DFT results

compound; symmetry; functional; result
Ga₂ZnPdIr₂Zr₃; Amm2; r²SCAN; "ΔE_hull 0.0 meV/atom; crystal binding energy relative to isolated atoms 5.59 eV per atom; electronic DOS g(EF) 0.44 per eV per atom; bare Sommerfeld coefficient 9.27 mJ/(mol K²); volumetric mass density 10.44 g/cm3; DFT+SOC formation energy -0.854 eV per atom"
Al₃CoTi₃Si₂; P-62m; r²SCAN; "ΔE_hull 79 meV/atom; crystal binding energy relative to isolated atoms 4.88 eV per atom; electronic DOS g(EF) 0.52 per eV per atom; bare Sommerfeld coefficient 11.07 mJ/(mol K²); volumetric mass density 4.31 g/cm3"
Fe₉Y₂La; R-3m; r²SCAN; "ΔE_hull 90 meV/atom; crystal binding energy relative to isolated atoms 4.44 eV per atom; electronic DOS g(EF) 0.88 per eV per atom; bare Sommerfeld coefficient 25.0 mJ/(mol K²); volumetric mass density 7.01 g/cm3"
CsBa(O2)2; I41/amd; r²SCAN; "ΔE_hull 62 meV/atom; crystal binding energy relative to isolated atoms 3.81 eV per atom; electronic DOS g(EF) 0.47 per eV per atom; bare Sommerfeld coefficient 6.60 mJ/(mol K²); volumetric mass density 4.57 g/cm3"
LaCoC2; P41; r²SCAN; "ΔE_hull 0.0 meV/atom; crystal binding energy relative to isolated atoms 6.28 eV per atom; electronic DOS g(EF) 0.07 per eV per atom; bare Sommerfeld coefficient 0.64 mJ/(mol K²); volumetric mass density 6.83 g/cm3"
FeIr5; P4/mmm; r²SCAN; "ΔE_hull 41 meV/atom; crystal binding energy relative to isolated atoms 6.76 eV per atom; electronic DOS g(EF) 0.79 per eV per atom; bare Sommerfeld coefficient 11.22 mJ/(mol K²); volumetric mass density 20.29 g/cm3; DFT+SOC formation energy -0.046 eV per atom"
Ir₂Zr₅; C2/c; r²SCAN; "ΔE_hull 82 meV/atom; crystal binding energy relative to isolated atoms 6.67 eV per atom; electronic DOS g(EF) 0.68 per eV per atom; bare Sommerfeld coefficient 11.20 mJ/(mol K²); volumetric mass density 9.22 g/cm3; DFT+SOC formation energy -0.577 eV per atom"
PdNb₂Se₂S₄; C2/m; r2SCAN+rVV10; "ΔE_hull 15 meV/atom; crystal binding energy relative to isolated atoms 4.88 eV per atom; electronic DOS g(EF) 0.14 per eV per atom; bare Sommerfeld coefficient 3.06 mJ/(mol K²); volumetric mass density 5.17 g/cm3"